[HSE06] SrBePO5H [#14]: unit cell volume (Z = 4) = 396.4 Å³, volume per atom = 11.01 Å³
[HSE06] Bi12O20C [#146]: unit cell volume (hexagonal axes, 99 atoms) = 1626 Å³
[PBE] zinc-blende cadmium sulphide: unit cell volume (Z = 4) = 207.0 Å³
[PBEsol] Ni2Mg [#227]: unit cell volume = 304.3 Å³, number of atoms in the cell = 24
[MS-PBEl] ordered CdSe0.5Te0.5 [#115]: unit cell volume (4 atoms) = 129.7 Å³
[PBEsol] InAg3 [#164]: unit cell volume (4 atoms) = 72.66 Å³, volume per atom = 18.16 Å³
[PET-OMat-S (machine-learned potential)] PtHfSi [#216]: unit cell volume = 226.2 Å³, number of formula units Z = 4, volume per atom = 18.85 Å³
[r2SCAN+rVV10] dicalcium plumbide [#62]: unit cell volume (Z = 4) = 384.4 Å³
[CHGNet 0.3.0+D3(BJ) (machine-learned potential)] InSc2YN4 [#119]: unit cell volume = 198.5 Å³, number of formula units Z = 2, volume per atom = 12.41 Å³
[r2SCAN+rVV10] KRbSi6As6 [#8]: unit cell volume (28 atoms) = 727.2 Å³
[PBEsol] SrC2N2S2 [C2/c]: unit cell volume (28 atoms) = 518.1 Å³, volume per atom = 18.50 Å³
[r2SCAN+D3(BJ)] C10H10Au2Cl2N2S2 [P-1]: unit cell volume (Z = 2) = 740.0 Å³
[LDA] NaCa2AsO [P4/mmm]: unit cell volume (Z = 1) = 92.12 Å³
[r2SCAN] ScRuSn2 [Pnma]: unit cell volume = 957.6 Å³, number of atoms in the cell = 48
[LDA] bismuth antimonide [#216]: unit cell volume = 340.2 Å³, number of formula units Z = 4, volume per atom = 42.53 Å³
[r2SCAN+rVV10] TaTi2S5 [#194]: unit cell volume = 299.8 Å³, number of formula units Z = 2